Computed values

Q: What does PBEsol give for the sodium niobium sulfide NaNbS₂ [P6₃/mmc]?
A: The wavenumber of the lowest-lying optical phonon at the Brillouin zone centre (negative if imaginary) is 52.84 cm⁻¹, the orientation-averaged phonon thermal conductivity at 300 K is 13.90 W/(m·K), the κL perpendicular to c at 300 K is 18.66 W/(m·K), the phonon thermal conductivity along the c-axis at 300 K is 4.386 W/(m·K) and the mean κ_lat of the monoisotopic crystal at T = 300 K is 13.97 W/(m·K).

Task: estimate the PET-MAD-S 1.6+D3(BJ) (machine-learned potential) result for ordered W₀.₂₅Mo₀.₇₅S₂ [Pmm2].
Answer: wavenumber of the lowest-lying optical phonon at the Brillouin zone centre (negative if imaginary) 34.08 cm⁻¹

Q: What does PBEsol give for CdIrSi3 [I4mm]?
A: The wavenumber of the lowest-lying optical phonon at the Brillouin zone centre (negative if imaginary) is 100.1 cm⁻¹.

Task: estimate the SCAN result for LuYO3 [P3m1].
Answer: wavenumber of the lowest-lying optical phonon at the Brillouin zone centre (negative if imaginary) 139.3 cm⁻¹

Task: estimate the PET-OMAD-S (machine-learned potential) result for hexagonal vanadium diboride (uniaxially strained by -0.75% along [112̄0]).
Answer: wavenumber of the lowest-lying optical phonon at the Brillouin zone centre (negative if imaginary) 463.1 cm⁻¹

Q: What does MACE-MPA-0 (machine-learned potential) give for NiSn₂ intermetallic [P3̄m1]?
A: The wavenumber of the lowest-lying optical phonon at the Brillouin zone centre (negative if imaginary) is 74.15 cm⁻¹.

Task: estimate the PBEsol result for TiRuCN [P3m1].
Answer: wavenumber of the lowest-lying optical phonon at the Brillouin zone centre (negative if imaginary) 87.62 cm⁻¹

Q: What does MACE-MPA-0 (machine-learned potential) give for ordered Hg₀.₅Cd₀.₅Se [P3m1] (at a pressure of 3 GPa)?
A: The wavenumber of the lowest-lying optical phonon at the Brillouin zone centre (negative if imaginary) is 21.31 cm⁻¹.

Task: estimate the PET-OMAD-S (machine-learned potential) result for alpha-GeTe [R3m] (-2% biaxial strain in the (0001) plane).
Answer: wavenumber of the lowest-lying optical phonon at the Brillouin zone centre (negative if imaginary) 95.34 cm⁻¹

Task: estimate the PBE result for PbTiO2S [P4mm] (at 5 GPa).
Answer: wavenumber of the lowest-lying optical phonon at the Brillouin zone centre (negative if imaginary) 110.6 cm⁻¹ and orientationally averaged electronic relative permittivity εr,∞ 8.998

Q: What does PBEsol give for O3-NaScO₂ (at a pressure of 2 GPa) (remark: doubtful)?
A: The wavenumber of the lowest-lying optical phonon at the Brillouin zone centre (negative if imaginary) is 185.6 cm⁻¹, the orientation-averaged phonon thermal conductivity at 300 K is 13.37 W/(m·K), the κL perpendicular to c at 300 K is 16.37 W/(m·K), the phonon thermal conductivity along the c-axis at 300 K is 7.360 W/(m·K) and the mean κ_lat of the monoisotopic crystal at T = 300 K is 13.37 W/(m·K).

Task: estimate the PBEsol result for galena (PbS) [Fm-3m] (+1% biaxial strain in the (001) plane).
Answer: wavenumber of the lowest-lying optical phonon at the Brillouin zone centre (negative if imaginary) 50.81 cm⁻¹

Task: estimate the PET-OMAD-S (machine-learned potential) result for ordered Hg₀.₂₅Zn₀.₇₅Te [P3m1].
Answer: wavenumber of the lowest-lying optical phonon at the Brillouin zone centre (negative if imaginary) 21.32 cm⁻¹

Q: What does PBEsol give for ordered Sc₀.₅In₀.₅N [P4̄m2] (uniaxially strained by +1.2% along [001])?
A: The wavenumber of the lowest-lying optical phonon at the Brillouin zone centre (negative if imaginary) is 157.2 cm⁻¹, the orientation-averaged phonon thermal conductivity at 300 K is 54.97 W/(m·K), the κL perpendicular to c at 300 K is 64.06 W/(m·K), the phonon thermal conductivity along the c-axis at 300 K is 36.78 W/(m·K) and the mean κ_lat of the monoisotopic crystal at T = 300 K is 55.26 W/(m·K).

Q: What does PBE give for a sheet of Hf2S3Se (+3% uniaxial strain in its plane, at right angles to a shortest lattice vector)?
A: The wavenumber of the lowest-lying optical phonon at the Brillouin zone centre (negative if imaginary) is 49.17 cm⁻¹.

Task: estimate the PBEsol result for NiCu intermetallic [P4/mmm] (at the lattice parameters of IrCu).
Answer: wavenumber of the lowest-lying optical phonon at the Brillouin zone centre (negative if imaginary) 149.2 cm⁻¹

Q: What does PBEsol give for the scandium aluminum arsenide ScAlAs₂ [P3m1]?
A: The wavenumber of the lowest-lying optical phonon at the Brillouin zone centre (negative if imaginary) is 45.61 cm⁻¹, the orientation-averaged phonon thermal conductivity at 300 K is 5.101 W/(m·K), the κL perpendicular to c at 300 K is 5.964 W/(m·K), the phonon thermal conductivity along the c-axis at 300 K is 3.375 W/(m·K), the mean κ_lat of the monoisotopic crystal at T = 300 K is 5.101 W/(m·K) and the orientationally averaged electronic relative permittivity εr,∞ is 9.909.

Q: What does PBEsol give for TiPt₂Al intermetallic [P4mm]?
A: The wavenumber of the lowest-lying optical phonon at the Brillouin zone centre (negative if imaginary) is 85.40 cm⁻¹.

Q: What does PET-OMAD-S (machine-learned potential) give for the scandium gallium nitride Sc₅GaN₆ [P6̄m2]?
A: The wavenumber of the lowest-lying optical phonon at the Brillouin zone centre (negative if imaginary) is 125.6 cm⁻¹.

Task: estimate the LDA result for anatase titanium dioxide [I4₁/amd] (at a pressure of 3 GPa).
Answer: wavenumber of the lowest-lying optical phonon at the Brillouin zone centre (negative if imaginary) 157.0 cm⁻¹

Task: estimate the PBEsol result for Mo₂SiP [P6̄m2].
Answer: wavenumber of the lowest-lying optical phonon at the Brillouin zone centre (negative if imaginary) 203.4 cm⁻¹, ρab (phonon-limited, 300 K) 17.84 μΩ-cm, phonon-induced electrical resistivity in the c direction at 300 K 15.27 μΩ-cm, electron-phonon coupling constant λ 0.287 and electronic mean free path at T = 300 K 8.265 nm

Task: estimate the PET-OMAD-S (machine-learned potential) result for the silver mercury sulfide AgHgS [Cmcm].
Answer: wavenumber of the lowest-lying optical phonon at the Brillouin zone centre (negative if imaginary) -40.04 cm⁻¹

Task: estimate the PET-OMat-S (machine-learned potential) result for Mo2RuCu [P4mm].
Answer: wavenumber of the lowest-lying optical phonon at the Brillouin zone centre (negative if imaginary) 71.03 cm⁻¹

Q: What does PBEsol give for rock salt sodium fluoride (uniaxially strained by -2% along [110])?
A: The wavenumber of the lowest-lying optical phonon at the Brillouin zone centre (negative if imaginary) is 240.8 cm⁻¹.